Simulation summary

r2SCAN with HSE06's shift run on amorphous Ge30Te40Se30 (remark: a learned potential made the glass) finished: optical constant n at 1550 nm = 3.467
r2SCAN with HSE06's shift run on amorphous Si28Ge5Te45S22 (remark: a learned potential made the glass) finished: optical constant n at 1550 nm = 2.722
r2SCAN with HSE06's shift run on amorphous As42Sb17Se29Te12 (remark: a learned potential made the glass) finished: optical constant n at 1550 nm = 3.616
r2SCAN with HSE06's shift run on amorphous As20Ge20Se33Te27 (remark: a learned potential made the glass) finished: optical constant n at 1550 nm = 3.198
r2SCAN with HSE06's shift run on amorphous Sb21Te59S20 (remark: a learned potential made the glass) finished: optical constant n at 1550 nm = 4.546